DFT results

tin monoxide (Pca2_1), hole carriers by HSE06+SOC -> thermopower S with 1e+18 carriers/cm³ at 900 K 671 μV K⁻¹, thermopower S with 1e+19 carriers/cm³ at 900 K 473 μV K⁻¹, thermopower S with 1e+20 carriers/cm³ at 900 K 278 μV K⁻¹, thermopower S with 1e+21 carriers/cm³ at 900 K 105 μV K⁻¹
MgB2C2 (Pnnm), (010) face by HSE06, as a correction to r2SCAN+rVV10 -> surface ionization energy (HSE06) 2.42 eV, surface HSE06 electron affinity 0.22 eV
ordered Mg0.125Cd0.875S0.125Se0.875 (P3m1), -1.5% (0001) biaxial strain by HSE06 -> V/N 27.7 Å³ per atom
PrBiCu2O2S2 (P4mm) by r²SCAN -> Cu 3d orbital occupancy per atom 9.8, centroid of the occupied Cu 3d PDOS (E_VBM = 0) -1.97 eV, O 2p orbital occupancy per atom 4.9, centroid of the occupied O 2p PDOS (E_VBM = 0) -4.03 eV, S 3p orbital occupancy per atom 4.9, centroid of the occupied S 3p PDOS (E_VBM = 0) -3.73 eV